Compound  Symmetry  Case  Method  Remark  Result
Ag5PtCl12  P-1  -  r2SCAN+rVV10  -  net magnetic moment μ 0.17 μB per atom
WGa12Al6  R-3  -  r²SCAN  -  ΔE$_f$ 0.07 eV atom⁻¹
RbLiSiAs2  C2/m  -  r2SCAN+rVV10  -  V$_{zz}$ at the Rb nucleus 3.50 ×10²¹ V/m²; asymmetry parameter η of the Rb EFG tensor 0.39; absolute value of the nuclear quadrupole coupling constant of rubidium 11.3 MHz; position of the highest-frequency peak in the rubidium NQR spectrum 5.79 MHz; V$_{zz}$ at the Li nucleus -0.082 ×10²¹ V/m²; asymmetry parameter η of the Li EFG tensor 0.24
BiFeSe  Pbca, orthorhombic  T/K = 300  r²SCAN  metallic, and in good metals electrons carry most of the heat; the lattice part leaves out scattering by electrons, so may be too high  κ$_L$ along a in a single 100 nm grain 1.7 W/(m·K); intragrain lattice thermal conductivity along b for a grain size of 100 nm 1.6 W/(m·K); phonon thermal conductivity in the c direction inside one 100 nm grain 1.4 W/(m·K)
Y5ScN6  C2/m  Zr on Sc's site  HSE  -  (+/0) CTL above the VBM 1.07 eV; (+/0) CTL below the CBM 0.00 eV
silver astatide  F$\bar{4}$3m, cubic  -  r2SCAN+rVV10  -  energy above the convex hull 60 meV per atom; volumetric mass density 7.03 g/cm3; SOC-corrected formation energy 0.002 eV atom⁻¹
BaNiIrAs2  I-4m2  -  r²SCAN  -  density of states at the Fermi level with spin-orbit coupling 0.65 per eV per atom
SrCaZnAsP(100) surface  Cmc2$_1$, orthorhombic  outermost layer SrCaZnAsP, subsurface SrCaZnAsP, from the bulk band edges  HSE  -  surface ionization energy 4.09 eV